Computed values

Formula, Symmetry, System, Functional, "S (AMSET, ne = 10¹⁹ cm⁻³, T = 300 K) [μV/K]", "AMSET-calculated power factor (PF) at 300 K, maximised over electron concentration [μW/(cm K²)]", Maximum n-type power factor along the best axis at 300 K (AMSET) [μW/(cm K²)], "n-type power factor anisotropy at 300 K (AMSET, best-axis peak over worst-axis value at the same doping)", Maximum n-type thermoelectric figure of merit at 300 K for an assumed κL
LaIr4Sn3Sb9, R3, "temperature: 300, bands: hse06, carriers: electrons, doping: 19", "AMSET without the carriers' screening of phonons (r2SCAN's bands fitted to HSE06's, with spin-orbit coupling)", -437, 40.9, 41.0, 1.0, 0.73